Calculated properties

Crystal, Symmetry, Theory, Result
Cl8 Cu2 Sn1 Tl1, P-1, r²SCAN+U+rVV10, thallium electric field gradient (Vzz) -10.5 ×10²¹ V/m²; η of the EFG at Tl 0.19; copper electric field gradient (Vzz) -7.00 ×10²¹ V/m²; η of the EFG at Cu 0.43; magnitude of e²qQ/h at the Cu site 37.2 MHz; highest-frequency Cu NQR line 19.2 MHz
Ce1 Hf1 O6 Sr2, P21/c, r²SCAN, strontium electric field gradient (Vzz) -5.12 ×10²¹ V/m²; η of the EFG at Sr 0.10; magnitude of e²qQ/h at the Sr site 37.8 MHz; highest-frequency Sr NQR line 6.29 MHz; cerium electric field gradient (Vzz) 4.15 ×10²¹ V/m²; η of the EFG at Ce 0.05
Ag3 Ba4 Mg1, Pmm2, r²SCAN, magnesium electric field gradient (Vzz) 0.87 ×10²¹ V/m²; η of the EFG at Mg 0.43; magnitude of e²qQ/h at the Mg site 4.17 MHz; highest-frequency Mg NQR line 1.21 MHz
In1 Ni4 Y1, Cmmm, r²SCAN, yttrium electric field gradient (Vzz) 7.12 ×10²¹ V/m²; η of the EFG at Y 0.77; indium electric field gradient (Vzz) -13.2 ×10²¹ V/m²; η of the EFG at In 0.39; magnitude of e²qQ/h at the In site 247 MHz; highest-frequency In NQR line 40.6 MHz
NpH3CPO5, P-1, r²SCAN+rVV10, carbon electric field gradient (Vzz) 0.64 ×10²¹ V/m²; η of the EFG at C 0.64; phosphorus electric field gradient (Vzz) -4.26 ×10²¹ V/m²; η of the EFG at P 0.74
ScHf2Ni4Ge2Si2, Immm, r²SCAN, scandium electric field gradient (Vzz) -0.18 ×10²¹ V/m²; η of the EFG at Sc 0.33; magnitude of e²qQ/h at the Sc site 0.977 MHz; highest-frequency Sc NQR line 0.207 MHz; hafnium electric field gradient (Vzz) -11.9 ×10²¹ V/m²; η of the EFG at Hf 0.66
Ga2 In1 Ni1, Cmcm, r²SCAN, nickel electric field gradient (Vzz) -1.52 ×10²¹ V/m²; η of the EFG at Ni 0.51; magnitude of e²qQ/h at the Ni site 5.94 MHz; highest-frequency Ni NQR line 3.09 MHz; indium electric field gradient (Vzz) -15.9 ×10²¹ V/m²; η of the EFG at In 0.92
LiMo6S8, R-3, r²SCAN, lithium electric field gradient (Vzz) -0.24 ×10²¹ V/m²; η of the EFG at Li 0.00; magnitude of e²qQ/h at the Li site 0.237 MHz; highest-frequency Li NQR line 0.118 MHz; molybdenum electric field gradient (Vzz) 2.69 ×10²¹ V/m²; η of the EFG at Mo 0.73
Ga1 Ge1 S16 V8, P-4m2, r²SCAN, gallium electric field gradient (Vzz) 0.47 ×10²¹ V/m²; η of the EFG at Ga 0.57; magnitude of e²qQ/h at the Ga site 1.95 MHz; highest-frequency Ga NQR line 1.02 MHz; germanium electric field gradient (Vzz) -0.53 ×10²¹ V/m²; η of the EFG at Ge 0.81
Ge1 K1 S1 Te2 Tl1, C2/m, r²SCAN+rVV10, germanium electric field gradient (Vzz) 5.49 ×10²¹ V/m²; η of the EFG at Ge 0.93; magnitude of e²qQ/h at the Ge site 26.0 MHz; highest-frequency Ge NQR line 4.01 MHz; sulfur electric field gradient (Vzz) -14.9 ×10²¹ V/m²; η of the EFG at S 0.46
Ge1 Ni1 Ru1 Zn1, Pmmm, r²SCAN, germanium electric field gradient (Vzz) -7.85 ×10²¹ V/m²; η of the EFG at Ge 0.55; magnitude of e²qQ/h at the Ge site 37.2 MHz; highest-frequency Ge NQR line 6.05 MHz
Fe2Pd2Au, C2/m, r²SCAN, iron electric field gradient (Vzz) -4.48 ×10²¹ V/m²; η of the EFG at Fe 0.32; palladium electric field gradient (Vzz) -1.70 ×10²¹ V/m²; magnitude of e²qQ/h at the Pd site 27.2 MHz; highest-frequency Pd NQR line 8.10 MHz
B1 Co1 Fe3 Y1, P6/mmm, r²SCAN, iron electric field gradient (Vzz) -5.66 ×10²¹ V/m²; η of the EFG at Fe 0.80; cobalt electric field gradient (Vzz) -9.33 ×10²¹ V/m²; η of the EFG at Co 0.00; magnitude of e²qQ/h at the Co site 94.7 MHz; highest-frequency Co NQR line 20.3 MHz
Au2 Cu4 Ni1, I4/mmm, r²SCAN, nickel electric field gradient (Vzz) 0.47 ×10²¹ V/m²; η of the EFG at Ni 0.00; magnitude of e²qQ/h at the Ni site 1.85 MHz; highest-frequency Ni NQR line 0.926 MHz; copper electric field gradient (Vzz) 2.63 ×10²¹ V/m²; η of the EFG at Cu 0.30
LiH2Cl, Amm2, r²SCAN+rVV10, lithium electric field gradient (Vzz) 0.21 ×10²¹ V/m²; η of the EFG at Li 0.08; magnitude of e²qQ/h at the Li site 0.206 MHz; highest-frequency Li NQR line 0.103 MHz; hydrogen electric field gradient (Vzz) 3.12 ×10²¹ V/m²; η of the EFG at H 0.05
Bi1 Ca1 F2 Sr1, I4mm, r²SCAN, strontium electric field gradient (Vzz) -2.00 ×10²¹ V/m²; η of the EFG at Sr 0.00; magnitude of e²qQ/h at the Sr site 14.8 MHz; highest-frequency Sr NQR line 2.46 MHz; calcium electric field gradient (Vzz) 0.57 ×10²¹ V/m²; η of the EFG at Ca 0.00